Calculated properties

[PBE] Co7Mo6 mu phase: unit cell volume (hexagonal axes, Z = 3) = 495.7 Å³
[MS0] ZnNb4C2P [P-6m2, No. 187]: unit cell volume = 112.0 Å³, number of formula units Z = 1
[AM05] BaO (barium oxide) [P42/mnm, No. 136]: unit cell volume (Z = 4) = 215.3 Å³, volume per atom = 26.91 Å³
[EAM (force field)] NiCu3 [C2/m]: cell volume V (Z = 2) = 93.53 Å³
[r2SCAN] NaLa2IrO6 [P21/c]: volume of the unit cell (Z = 2) = 267.2 Å³, volume per atom = 13.36 Å³
[r²SCAN+rVV10] Cu2HgC4N4 [P1, No. 1]: unit cell volume (11 atoms) = 183.1 Å³
[PBE] Li2PtH4 [I4/mmm]: unit-cell volume (14 atoms) = 133.5 Å³
[SevenNet-0 (machine-learned potential)] Al4PtNiCo10 [Imm2, No. 44]: cell volume V (Z = 2) = 371.6 Å³
[r2SCAN] Tl2HfBr6 (thallium hafnium bromide) [C2/m, No. 12]: conventional cell volume = 597.3 Å³, number of atoms in the cell = 18
[LDA] Ni3Mo3Ge2Si [P-6, No. 174]: unit cell volume (9 atoms) = 115.0 Å³
[r2SCAN] orthorhombic zinc germanium nitride: conventional cell volume = 181.5 Å³, number of atoms in the cell = 16
[MACE-MPA-0 (machine-learned potential)] MnCdO2 [Pmmm, No. 47]: cell volume (Z = 1) = 50.74 Å³
[r2SCAN] Ra2MgWO6 [Fm-3m]: unit cell volume = 559.6 Å³, number of formula units Z = 4
[PBEsol] Ru2HfSc [Immm, No. 71]: unit cell volume (8 atoms) = 129.2 Å³
[WC] Sn3NO4F3 [R3, No. 146]: cell volume (hexagonal axes, 33 atoms) = 553.3 Å³
[PBEsol] B1 sodium fluoride: volume of the unit cell (8 atoms) = 98.68 Å³
[PET-OMat-S (machine-learned potential)] KRbBr2 [R-3m, No. 166]: volume of the conventional unit cell (hexagonal axes) = 485.9 Å³, number of formula units Z = 3, volume per atom = 40.49 Å³
[PBEsol] Nb3MnSi2Sn2 [P-6m2]: volume of the unit cell = 284.3 Å³, number of atoms in the cell = 16
[HISS] Ca3SO5 [Imm2]: conventional cell volume (18 atoms) = 257.9 Å³, volume per atom = 14.33 Å³
[r²SCAN+SOC] Ti3MoRu2 [P4/mmm]: cell volume V (6 atoms) = 89.06 Å³
[r²SCAN+rVV10] Cs3Ag4Cl9 [R-3m]: volume of the conventional unit cell (hexagonal axes) = 1293 Å³, number of formula units Z = 3
[r²SCAN+U] Mn3Zn2O8 [P63mc, No. 186]: conventional cell volume = 264.9 Å³, number of formula units Z = 2
[r²SCAN+rVV10] Cu3BaSb2 [C2/m, No. 12]: unit-cell volume (24 atoms) = 524.9 Å³
[revPBE+D3] Mo2BC (molybdenum borocarbide) [Cmcm, No. 63]: cell volume V = 160.5 Å³, number of atoms in the cell = 16